First-principles data

We ran r2SCAN on TiSnSb (Fmmm) and found that its unit cell volume is 522.7 Å³ and its number of atoms in the cell is 24.